DFT results

Compound; Symmetry; Functional; Result
Co1 Rh1; I4₁/amd; PET-OMat-S (machine-learned potential); "volume of the conventional unit cell 98.67 Å³; number of atoms in the cell 8"
Nb2 S8 V1 W1; Cmmm; r2SCAN+rVV10; "unit cell volume 464.0 Å³; number of atoms in the cell 24; volume per atom 19.33 Å³"
F12 Fe3 K2 Ti1; C2/m; PBE+U; "unit cell volume 602.6 Å³; number of atoms in the cell 36"
Ca1 Fe4 Mg1 O8; R3m; PBE; cell volume (hexagonal axes, 42 atoms) 476.2 Å³
Ba₂Cu₃CmO₆; P4/mmm; r2SCAN; "unit cell volume 180.0 Å³; number of atoms in the cell 12"
Ce1 Pt1 Zn2; Cmcm; PBEsol; unit cell volume (16 atoms) 290.9 Å³
H2 S1 Se1 Y2; P3̄m1; PBEsol; unit cell volume (6 atoms) 91.85 Å³
Ag1 Cu1 S1; Cmcm; SevenNet-l3i5 (machine-learned potential); volume of the conventional unit cell (Z = 4) 232.7 Å³